We ran r²SCAN on InCa2N (space group #166) and found that its ρλ along the worst axis is 277 ×10⁻¹⁶ Ω m².